Calculated properties

compound & symmetry & functional & enthalpy of formation [eV atom⁻¹] \\
\hline
RuCo4Rh3 & Cm & PET-OMat-S (machine-learned potential) & 0.10 \\
GaInO2 & R-3m & r2SCAN meta-GGA & -1.63 \\
C12H9AuCl3N3 & P-1 & r2SCAN+rVV10 & -0.06 \\
LaSr3Si8 & P-4m2 & r2SCAN meta-GGA & -0.49 \\